| crystal | method | remark | result |
|---|---|---|---|
| Bi2Te2Se on HfNBr | HSE06 with r²SCAN's spin-orbit shift | - | calculated band gap of the bottom layer 2.97 eV |
| 1L-MoS2/1L-WSi2N4 | HSE06 with r²SCAN's spin-orbit shift | - | calculated band gap of the bottom layer 2.730 eV; calculated band gap of the top layer 2.074 eV |
| 1L-MoSSe/1L-MoSe2 | HSE06 with r²SCAN's spin-orbit shift | - | calculated band gap of the bottom layer 1.79 eV; calculated band gap of the top layer 1.94 eV |
| 1L-BN/1L-BiITe | HSE06 with r²SCAN's spin-orbit shift | - | calculated band gap of the bottom layer 1.17 eV; calculated band gap of the top layer 5.65 eV |
| 1L-WSeTe/1L-PtTe2 | HSE06 with r²SCAN's spin-orbit shift | - | calculated band gap of the bottom layer 0.646 eV; calculated band gap of the top layer 1.493 eV |
| 1L-YOI/1L-SnS | HSE06 with r²SCAN's spin-orbit shift | - | calculated band gap of the bottom layer 2.13 eV; calculated band gap of the top layer 4.44 eV |
| 1L-LaOCl/1L-MoSTe | HSE06 with r²SCAN's spin-orbit shift | - | calculated band gap of the bottom layer 1.49 eV; calculated band gap of the top layer 5.90 eV |
| PbO on Mo0.75W0.25Se2 | HSE06 with r²SCAN's spin-orbit shift | - | calculated band gap of the bottom layer 1.78 eV; calculated band gap of the top layer 3.56 eV |
| MoSi2N4 on GeS | HSE06 with r²SCAN's spin-orbit shift | - | calculated band gap of the bottom layer 2.380 eV; calculated band gap of the top layer 2.396 eV |
| 1L-CH/1L-HgI2 | HSE06 with r²SCAN's spin-orbit shift | - | calculated band gap of the bottom layer 2.56 eV; calculated band gap of the top layer 4.32 eV |
| 1L-BiTeCl/1L-TiNBr | HSE06 with r²SCAN's spin-orbit shift | - | calculated band gap of the bottom layer 1.60 eV; calculated band gap of the top layer 1.54 eV |
| 1L-ZrSSe/1L-WSeTe | HSE06 with r²SCAN's spin-orbit shift | unreliable, as it has next to no gap | calculated band gap of the bottom layer 1.49 eV; calculated band gap of the top layer 1.38 eV |